First-principles data

At the HSE06 hybrid DFT level, S$_{\mathrm{F}}$ in perovskite KMgF$_3$ [Pm$\bar{3}$m, cubic] (remark: further charges may be stable) shows a charge-state transition level (−/0) referenced to the VBM of 5.27 eV and a charge-state transition level (−/0) under the CBM of 4.34 eV.
According to r2SCAN meta-GGA, Ta$_{\mathrm{Hf}}$-S$_{\mathrm{O}}$ in monoclinic HfO$_2$ [P2$_1$/c, monoclinic] (remark: the host may rearrange around S_O–Ta_Hf(+7); S_O–Ta_Hf(+7) may not be converged; S_O–Ta_Hf(+5) may not be converged; the host may rearrange around S_O–Ta_Hf(+5); a level of S_O–Ta_Hf may be missing) has a charge-state transition level (5+/7+) referenced to the VBM of 0.02 eV.
According to HSE06 hybrid DFT, Sb$_{\mathrm{Ga}}$ in a-O$_{60}$Ga$_{40}$ (averaged over sites) (remark: this method failed its lab check; a learned potential made the glass) has a charge-state transition level (+/2+) referenced to the VBM of 2.99 eV, a charge-state transition level (+/2+) under the CBM of 0.76 eV, a charge-state transition level (0/+) referenced to the VBM of 2.25 eV, a charge-state transition level (0/+) under the CBM of 1.50 eV, a charge-state transition level (0/2+) referenced to the VBM of 2.62 eV and a charge-state transition level (0/2+) under the CBM of 1.13 eV.
According to r²SCAN with HSE06 band edges, O$_{\mathrm{i}}$ in SbO(AsO$_4$) [P2$_1$2$_1$2$_1$, orthorhombic] (remark: further charges may be stable) has a charge-state transition level (0/2+) referenced to the VBM of 1.88 eV, a charge-state transition level (0/2+) under the CBM of 2.09 eV, a charge-state transition level (2−/0) referenced to the VBM of 3.34 eV and a charge-state transition level (2−/0) under the CBM of 0.63 eV.
At the HSE06 hybrid DFT level, B on O's site in bixbyite In2O3 [Ia-3] (remark: further charges may be stable) shows a charge-state transition level (2+/3+) referenced to the VBM of 2.37 eV, a charge-state transition level (2+/3+) under the CBM of 0.23 eV, a charge-state transition level (+/2+) referenced to the VBM of 2.50 eV, a charge-state transition level (+/2+) under the CBM of 0.10 eV, a charge-state transition level (0/+) referenced to the VBM of 2.57 eV and a charge-state transition level (0/+) under the CBM of 0.03 eV.
At the r²SCAN+rVV10 with HSE06 band edges level, Ag$_{\mathrm{Nb}}$ in Rb$_2$AgNbS$_4$ [Fddd, orthorhombic] shows a charge-state transition level (2−/−) referenced to the VBM of 2.66 eV and a charge-state transition level (2−/−) under the CBM of 0.47 eV.
At the DD-RSH-CAM level, O$_{\mathrm{F}}$ in rhombohedral LaOF (remark: further charges may be stable) shows a charge-state transition level (−/0) referenced to the VBM of 2.26 eV and a charge-state transition level (−/0) under the CBM of 5.28 eV.
At the r²SCAN with HSE06 band edges level, H$_{\mathrm{i}}$ in SrGaTaO$_5$ [C2/c, monoclinic] shows a charge-state transition level (−/+) referenced to the VBM of 4.23 eV and a charge-state transition level (−/+) under the CBM of 0.99 eV.